{"formula": "ZrSe3", "sg": "P21/m", "xc": "rev-vdW-DF2", "unit cell volume (8 atoms) [Å³]": 190.5}
{"formula": "V7Sn", "sg": "I4/mmm", "xc": "DFT-r2SCAN", "conventional cell volume [Å³]": 231.5, "number of atoms in the cell": 16, "volume per atom [Å³]": 14.47}
{"formula": "PtNiGe2", "sg": "Pmn2_1", "xc": "MACE-MPA-0 (machine-learned potential)", "unit-cell volume [Å³]": 123.5, "number of atoms in the cell": 8, "volume per atom [Å³]": 15.44}
{"formula": "NbCuSn", "sg": "Pnma", "xc": "DFT-PBEsol", "cell volume V (12 atoms) [Å³]": 201.1}
{"formula": "YSc2N3", "sg": "P-3m1", "xc": "WC", "volume of the unit cell (6 atoms) [Å³]": 73.58}
{"formula": "Lu2Re2C3", "sg": "C2/m", "xc": "DFT-PBEsol", "unit-cell volume (14 atoms) [Å³]": 188.3}
{"formula": "Th2CTeSe", "sg": "P3m1", "xc": "r²SCAN+D4", "unit-cell volume (5 atoms) [Å³]": 143.1}
{"formula": "Hf4AuS8", "sg": "F-43m", "xc": "PET-OMat-S (machine-learned potential)", "cell volume V [Å³]": 1169, "number of formula units Z": 4, "volume per atom [Å³]": 22.49}
{"formula": "NaTe", "sg": "P-1", "xc": "DFT-PBEsol", "cell volume [Å³]": 138.2, "number of atoms in the cell": 4}
{"formula": "GeSSe", "sg": "P3m1", "xc": "PBE+D3(BJ)", "unit cell volume (3 atoms) [Å³]": 62.09}
{"formula": "MoIn4", "sg": "Im-3m", "xc": "DFT (LDA)", "unit-cell volume [Å³]": 242.2, "number of formula units Z": 2, "volume per atom [Å³]": 24.22}
{"formula": "Ba2PH", "sg": "R-3m", "xc": "r²SCAN+rVV10", "volume of the unit cell (hexagonal axes, 12 atoms) [Å³]": 361.7}
{"formula": "AgZnIn2", "sg": "Amm2", "xc": "r²SCAN+SOC", "unit cell volume [Å³]": 166.4, "number of formula units Z": 2}
{"formula": "Sn2SiO4", "sg": "Cmcm", "xc": "r²SCAN+rVV10", "volume of the conventional unit cell (28 atoms) [Å³]": 475.4}
{"formula": "Zr2CoNiSi2", "sg": "R-3m", "xc": "r²SCAN+rVV10", "cell volume (hexagonal axes, 18 atoms) [Å³]": 297.9, "volume per atom [Å³]": 16.55}
{"formula": "YMoN3", "sg": "C2/c", "xc": "DFT-r2SCAN", "unit cell volume [Å³]": 595.2, "number of atoms in the cell": 40, "volume per atom [Å³]": 14.88}
{"formula": "Sc2ZrNiCu2Al3", "sg": "Amm2", "xc": "vdW-DF3-opt1", "unit cell volume [Å³]": 287.0, "number of atoms in the cell": 18}
{"formula": "C20H16Br2", "sg": "P-1", "xc": "r²SCAN+D3(BJ)", "cell volume (38 atoms) [Å³]": 389.6}
{"formula": "Hf3Cu4Ga2", "sg": "P-62m", "xc": "DFT-r2SCAN", "unit cell volume (9 atoms) [Å³]": 139.3, "volume per atom [Å³]": 15.47}
{"formula": "Al7InN8", "sg": "P3m1", "xc": "MACE-MPA-0+D3(BJ) (machine-learned potential)", "unit cell volume [Å³]": 176.2, "number of formula units Z": 1}
{"formula": "hexagonal Y2O2S", "sg": "P-3m1", "xc": "rev-vdW-DF2", "volume of the unit cell [Å³]": 81.70, "number of atoms in the cell": 5}
{"formula": "BaZn2O3", "sg": "Immm", "xc": "DFT-r2SCAN", "unit cell volume (12 atoms) [Å³]": 159.4}
{"formula": "RhPt3In", "sg": "Cmcm", "xc": "MACE-MPA-0 (machine-learned potential)", "unit cell volume (Z = 4) [Å³]": 321.4}
{"formula": "zinc-blende BP", "sg": "F-43m", "xc": "TM", "volume of the conventional unit cell [Å³]": 91.74, "number of atoms in the cell": 8}
{"formula": "TaRe3", "sg": "Fm-3m", "xc": "DFT-r2SCAN", "unit cell volume (Z = 4) [Å³]": 247.5}
{"formula": "Hf5Mn4Ru", "sg": "P4/mmm", "xc": "DFT-PBEsol", "unit cell volume [Å³]": 155.1, "number of formula units Z": 1}
{"formula": "SrHf8C2N8", "sg": "P2/c", "xc": "DFT-r2SCAN", "unit cell volume [Å³]": 511.1, "number of atoms in the cell": 38}
{"formula": "Sb2O3(TeO3)", "sg": "P2_1", "xc": "DFT-r2SCAN", "volume of the conventional unit cell [Å³]": 272.3, "number of formula units Z": 2}
{"formula": "KLaAuSb", "sg": "F-43m", "xc": "r²SCAN+rVV10", "cell volume (Z = 4) [Å³]": 465.4}
{"formula": "BeZn3S2Se2", "sg": "R3m", "xc": "DFT-r2SCAN", "unit-cell volume (hexagonal axes) [Å³]": 474.1, "number of atoms in the cell": 24}
{"formula": "CsNdTe2", "sg": "P6_3/mmc", "xc": "vdW-DF-cx", "unit cell volume (8 atoms) [Å³]": 324.7, "volume per atom [Å³]": 40.59}
{"formula": "SrTa2N4", "sg": "P2/c", "xc": "r²SCAN+rVV10", "cell volume V [Å³]": 204.7, "number of atoms in the cell": 14}